DFT results

| crystal | symmetry | system | theory | result |
|---|---|---|---|---|
| Y2NiPd3Ge4 | P-4m2 | element: Y | a learned potential, harmonic, on a structure that the potential relaxed and DFT didn't | upper-to-lower edge frequency ratio of the lowest phonon band gap (machine-learning potential, 1 if no gap) 1.04; MLIP zero-point energy E_ZPE 28.1 meV per atom; S_vib (298 K, MLIP) 361 J/(mol K); Y phonon band center (MLIP) 123 cm^-1; one-dimensional root-mean-square displacement of yttrium at 298 K (MLIP) 0.085 Å |
| RuRhSb2 | P21/m | element: Sb | a learned potential, harmonic, on a structure that the potential relaxed and DFT didn't | upper-to-lower edge frequency ratio of the lowest phonon band gap (machine-learning potential, 1 if no gap) 1; MLIP zero-point energy E_ZPE 30.1 meV per atom; S_vib (298 K, MLIP) 134.0 J/(mol K); Sb phonon band center (MLIP) 158 cm^-1; one-dimensional root-mean-square displacement of antimony at 298 K (MLIP) 0.065 Å |